{"formula": "GdBe13", "sg": "Fm-3c", "case": "(110) surface, ending in Be over 2 Be", "xc": "r2SCAN meta-GGA", "outward shift δz of outer Be atoms with respect to mid-slab [Å]": -0.19}
{"formula": "wurtzite BAs", "case": "hole transport", "xc": "r2SCAN with spin–orbit coupling", "maximum PF/τ at 300 K [×10¹⁰ W/(m K² s)]": 3.8, "maximum PF/τ at 600 K [×10¹⁰ W/(m K² s)]": 13, "maximum PF/τ at 900 K [×10¹⁰ W/(m K² s)]": 26}
{"formula": "C10H8CdN6Se2", "sg": "P21/c", "xc": "HSE06 hybrid DFT", "calculated VBM–CBM gap [eV]": 3.59}
{"formula": "NdNi4B", "sg": "P6/mmm", "xc": "r2SCAN meta-GGA", "real part ε1 of the complex permittivity for 633 nm light": -7.3, "absorptive part ε2 of the complex permittivity for 633 nm light": 27}
{"formula": "IrSbAs", "sg": "#14", "case": "electron self-trapping", "xc": "r2SCAN meta-GGA", "remark": "no self-trapped carrier was found", "self-trapping energy EST [eV]": 0.00}
{"formula": "FeGeSi30", "sg": "P1", "xc": "r2SCAN meta-GGA", "formation energy [eV atom⁻¹]": 0.08}
{"formula": "Ni2IrPdSi2", "sg": "#99", "case": "Ir-193 Moessbauer spectrometry", "xc": "r2SCAN meta-GGA", "iridium isomer shift referenced to metallic iridium [mm/s]": -1.39}
{"formula": "VMoPd", "sg": "#129", "xc": "DFT-LDA", "density of states N(E) averaged over approximately EF ± 0.4 eV [states/eV per atom]": 0.998}
{"formula": "Tl2TiCl5F", "sg": "#107", "xc": "r2SCAN+rVV10", "average Bader charge of Tl [e]": 0.81, "average Bader charge of Ti [e]": 2.19, "average Bader charge of Cl [e]": -0.63, "average Bader charge of F [e]": -0.67}
{"formula": "Y4Rh2CuGa", "sg": "P4/mmm", "xc": "r2SCAN meta-GGA", "elastic constant C11 [GPa]": 134, "elastic constant C12 [GPa]": 71.6, "elastic constant C13 [GPa]": 72.2, "elastic constant C33 [GPa]": 137, "elastic constant C44 [GPa]": 34.3, "elastic constant C66 [GPa]": 34.3}
{"formula": "Fr2KGdAt6", "sg": "#225", "xc": "r2SCAN with spin–orbit coupling", "μ₀M_spin [T]": 0.15}
{"formula": "LuHS", "sg": "P-6m2", "xc": "r2SCAN meta-GGA", "formation energy [eV atom⁻¹]": -1.70}
{"formula": "BaBiBS4", "sg": "#12", "case": "negative charge carriers (e⁻)", "xc": "r2SCAN with spin–orbit coupling", "thermoelectric power (TEP) at 900 K with doping of 1e+18 per cubic centimetre [μV/K]": -740, "thermoelectric power (TEP) at 900 K with doping of 1e+19 per cubic centimetre [μV/K]": -542, "thermoelectric power (TEP) at 900 K with doping of 1e+20 per cubic centimetre [μV/K]": -343, "thermoelectric power (TEP) at 900 K with doping of 1e+21 per cubic centimetre [μV/K]": -144}
{"formula": "BaTeSe", "sg": "#9", "case": "300 K", "xc": "r2SCAN+rVV10", "median free path of the heat carriers [nm]": 13, "median velocity of the phonons responsible for heat conduction [km/s]": 1.4, "median relaxation time of heat-carrying phonons [ps]": 7.4}
{"formula": "GaAs", "case": "(N_As + Li_i) complex", "xc": "HSE06 hybrid DFT", "spin magnetic moment in the +1 charge state [μB]": 0}
{"formula": "Zn5Al3 (110) surface", "sg": "#65", "case": "terminated by half a layer of Zn over ZnAl", "xc": "r2SCAN meta-GGA", "mean of the two principal surface stresses (tension positive) [N/m]": 1.8}
{"formula": "Im-3 IrAs3(100) on Pm-3m BaZrO3(100)", "xc": "r2SCAN+rVV10 with HSE06 band edges", "VBM of IrAs3 relative to BaZrO3 [eV]": 2.47, "CBM of IrAs3 relative to BaZrO3 [eV]": -1.48}
{"formula": "TiPd2", "sg": "Immm", "xc": "r2SCAN meta-GGA", "remark": "metallic, and in good metals electrons carry most of the heat", "electronic heat conductivity λe at 300 K by the Wiedemann–Franz–Lorenz law [W/m-K]": 59, "K/G": 3.23, "speed of sound (longitudinal) [km/s]": 5.15, "transverse elastic wave velocity vt [km/s]": 2.41, "Debye sound velocity vD [km/s]": 2.71, "Debye temperature TD [K]": 326, "theoretical minimum κL [W/m-K]": 0.90}
{"formula": "FeGaSbO6", "sg": "#15", "xc": "r2SCAN+U", "EFG Vzz (Sb) [×10²¹ V/m²]": -7.57, "Sb quadrupolar asymmetry parameter ηQ": 0.70, "Sb quadrupolar coupling constant CQ (absolute value) [MHz]": 99.4, "Sb NQR frequency ν_NQR (highest line) [MHz]": 27.6}
{"formula": "CuCPS", "sg": "Pm", "xc": "r2SCAN meta-GGA", "configurational energy relative to the ordered R3m structure containing 40% unlike pairs [meV per atom]": -47.21}
{"formula": "CuPd2S4", "sg": "#227", "xc": "r2SCAN meta-GGA", "intensity reflection coefficient at 450 nm [%]": 47, "intensity reflection coefficient at 550 nm [%]": 60, "intensity reflection coefficient at 633 nm [%]": 55, "intensity reflection coefficient at 650 nm [%]": 54}
{"formula": "LiZrPtAl", "sg": "#216", "xc": "HSE06 hybrid DFT", "calculated VBM–CBM gap [eV]": 1.80}
{"formula": "Sr2IrTaO6", "sg": "#12", "case": "hole transport", "xc": "HSE06 with spin–orbit coupling", "thermoelectric power (TEP) at 900 K with doping of 1e+18 per cubic centimetre [μV/K]": 832, "thermoelectric power (TEP) at 900 K with doping of 1e+19 per cubic centimetre [μV/K]": 634, "thermoelectric power (TEP) at 900 K with doping of 1e+20 per cubic centimetre [μV/K]": 435, "thermoelectric power (TEP) at 900 K with doping of 1e+21 per cubic centimetre [μV/K]": 237}
{"formula": "Cu2HgSiSeS3", "sg": "#8", "xc": "r2SCAN meta-GGA", "elastic constant C46 [GPa]": -0.5}
{"formula": "Hf2Co3Ru", "sg": "#166", "xc": "r2SCAN meta-GGA", "magnetic Curie temperature [K]": 583, "magnetic ordering temperature in the mean-field approximation [K]": 872, "Curie–Weiss temperature [K]": 872, "energy width of the spin-wave spectrum [meV]": 507}
{"formula": "Fm-3m MgS (100) on Pna21 CdP2 (100), fit 2", "xc": "r2SCAN+rVV10", "ideal work of separation (W_sep) [J/m2]": 0.458, "shortest nearest-neighbor distance across the interface [Å]": 2.68, "interface dipole (ID) [eV]": -0.562}
{"formula": "AgGe2O2(AsO4)", "sg": "#15", "xc": "r2SCAN meta-GGA", "EFG Vzz (As) [×10²¹ V/m²]": -21.7, "As quadrupolar asymmetry parameter ηQ": 0.22, "As quadrupolar coupling constant CQ (absolute value) [MHz]": 163, "As NQR frequency ν_NQR (highest line) [MHz]": 82.3}
{"formula": "Co2GaGe", "sg": "Fm-3m", "xc": "r2SCAN meta-GGA", "remark": "doubtful: it includes the strain energy of another functional's geometry", "formation energy [eV atom⁻¹]": -0.10}
{"formula": "BaPd2InGa", "sg": "P4/nmm", "xc": "r2SCAN meta-GGA", "formation energy [eV atom⁻¹]": -0.71}
{"formula": "Ca4Ce3PuN8", "sg": "R-3m", "xc": "r2SCAN meta-GGA", "size of the spin moment per plutonium atom with spin-orbit interaction included [μB]": 3.41, "total spin magnetic moment with spin-orbit coupling [μB per formula unit]": 3.84}
{"formula": "Ca2LaMg", "sg": "#99", "xc": "r2SCAN meta-GGA", "electronic DOS at the Fermi energy [per eV per atom]": 0.81}
{"formula": "RbDyW2O8", "sg": "#164", "xc": "r2SCAN meta-GGA", "density-of-states mass of conduction electrons [m_0]": 2.5, "effective DOS Nc (T = 300 K) [cm⁻³]": 1e+20, "energy separation to the next conduction band [eV]": 0.00, "effective mass of holes [m_0]": 4.1, "hole density-of-states effective mass [m_0]": 10, "Nv at 300 K [cm⁻³]": 7.9e+20}